At the DFT-r2SCAN level, Cu8In3Sn (P3m1) shows an electrons per atom (filled shells, Cu 3d) of 9.8, a band centre from the Fermi level (filled shells, Cu 3d) of -3.24 eV, an electrons per atom (filled shells, In 5s) of 1.2, a band centre from the Fermi level (filled shells, In 5s) of -6.03 eV, an electrons per atom (filled shells, In 5p) of 2.5 and a band centre from the Fermi level (filled shells, In 5p) of -4.26 eV.
According to DFT-r2SCAN, Ca2TiIr3Ge4 (P-4m2, tetragonal) has an electrons per atom (filled shells, Ti 3d) of 2.9, a band centre from the Fermi level (filled shells, Ti 3d) of -1.69 eV, an electrons per atom (filled shells, Ir 5d) of 8.2, a band centre from the Fermi level (filled shells, Ir 5d) of -2.99 eV, an electrons per atom (filled shells, Ge 4s) of 1.5 and a band centre from the Fermi level (filled shells, Ge 4s) of -9.24 eV.
At the r2SCAN+U level, Rb2NaPuCl6 (P21/c, monoclinic) shows an electrons per atom (filled shells, Rb 4p) of 6.0, a band centre from the valence band top (filled shells, Rb 4p) of -10.10 eV, an electrons per atom (filled shells, Pu 6d) of 1.8, an electrons per atom (filled shells, Pu 5f) of 5.2, a band centre from the valence band top (filled shells, Pu 5f) of -0.54 eV and an electrons per atom (filled shells, Cl 3p) of 5.6.
According to r2SCAN+rVV10, Rb7AuO2I2 (Imm2) has an electrons per atom (filled shells, Rb 4p) of 6.0, a band centre from the valence band top (filled shells, Rb 4p) of -11.43 eV, an electrons per atom (filled shells, Au 5d) of 10, a band centre from the valence band top (filled shells, Au 5d) of -3.58 eV, an electrons per atom (filled shells, O 2p) of 5.4 and a band centre from the valence band top (filled shells, O 2p) of -0.28 eV.
According to DFT-r2SCAN, ZrPd8 (I4/mmm, tetragonal) has an electrons per atom (filled shells, Zr 4d) of 2.7, a band centre from the Fermi level (filled shells, Zr 4d) of -3.07 eV, an electrons per atom (filled shells, Pd 4d) of 9.3 and a band centre from the Fermi level (filled shells, Pd 4d) of -2.62 eV.
According to DFT-r2SCAN, Nb4GaGe (P4/mcc, tetragonal) has an electrons per atom (filled shells, Nb 4d) of 4.2, a band centre from the Fermi level (filled shells, Nb 4d) of -2.14 eV, an electrons per atom (filled shells, Ga 4s) of 1.0, a band centre from the Fermi level (filled shells, Ga 4s) of -7.36 eV, an electrons per atom (filled shells, Ga 4p) of 2.3 and a band centre from the Fermi level (filled shells, Ga 4p) of -3.06 eV.
According to DFT-r2SCAN, Ce2ReC2 (Pnma, orthorhombic) has an electrons per atom (filled shells, C 2p) of 3.1 and a band centre from the Fermi level (filled shells, C 2p) of -3.26 eV.
At the r2SCAN+rVV10 level, Cs2LuScS4 (P-3m1, trigonal) shows an electrons per atom (filled shells, Cs 5p) of 5.9, a band centre from the valence band top (filled shells, Cs 5p) of -8.30 eV, an electrons per atom (filled shells, Lu 5d) of 1.9, an electrons per atom (filled shells, Lu 4f) of 14, a band centre from the valence band top (filled shells, Lu 4f) of -3.51 eV and an electrons per atom (filled shells, Sc 3d) of 1.5.
According to r2SCAN+rVV10, CaLa2BiN (P4/mmm) has an electrons per atom (filled shells, Bi 6p) of 3.8, a band centre from the Fermi level (filled shells, Bi 6p) of -3.12 eV, an electrons per atom (filled shells, N 2p) of 4.1 and a band centre from the Fermi level (filled shells, N 2p) of -3.41 eV.
According to DFT-r2SCAN, Sr2Mg12Pt7 (P-6, hexagonal) has an electrons per atom (filled shells, Pt 5d) of 9.6 and a band centre from the Fermi level (filled shells, Pt 5d) of -3.19 eV.
According to DFT-r2SCAN, Nb3Fe8Ga (P3m1) has an electrons per atom (filled shells, Nb 4d) of 4.3, a band centre from the Fermi level (filled shells, Nb 4d) of -2.52 eV, an electrons per atom (filled shells, Fe 3d) of 6.7, a band centre from the Fermi level (filled shells, Fe 3d) of -2.59 eV, an electrons per atom (filled shells, Ga 4s) of 1.2 and a band centre from the Fermi level (filled shells, Ga 4s) of -7.25 eV.
According to DFT-r2SCAN, Cs3Rb4Au5O2 (Immm, orthorhombic) has an electrons per atom (filled shells, O 2p) of 5.3 and a band centre from the valence band top (filled shells, O 2p) of -1.82 eV.
At the r2SCAN+rVV10 level, Ca2ScZrBi4 (P2/m, monoclinic) shows an electrons per atom (filled shells, Bi 6p) of 4.2 and a band centre from the Fermi level (filled shells, Bi 6p) of -1.80 eV.
At the DFT-r2SCAN level, Ag5Ge2O6 (P-31m, trigonal) shows an electrons per atom (filled shells, Ag 4d) of 9.8, a band centre from the Fermi level (filled shells, Ag 4d) of -4.20 eV, an electrons per atom (filled shells, Ge 4s) of 0.7, a band centre from the Fermi level (filled shells, Ge 4s) of -9.26 eV, an electrons per atom (filled shells, Ge 4p) of 1.0 and a band centre from the Fermi level (filled shells, Ge 4p) of -6.17 eV.
At the r2SCAN+rVV10 level, C16H14Br2N2 (P21/c, monoclinic) shows an electrons per atom (filled shells, Br 4p) of 5.0 and a band centre from the valence band top (filled shells, Br 4p) of -2.42 eV.
At the r2SCAN+rVV10 level, Cs2Li2CeS4 (C2/m, monoclinic) shows an electrons per atom (filled shells, Cs 5p) of 5.9, a band centre from the valence band top (filled shells, Cs 5p) of -7.82 eV, an electrons per atom (filled shells, Ce 5d) of 2.2, an electrons per atom (filled shells, Ce 4f) of 1.0, a band centre from the valence band top (filled shells, Ce 4f) of -0.71 eV and an electrons per atom (filled shells, S 3p) of 5.0.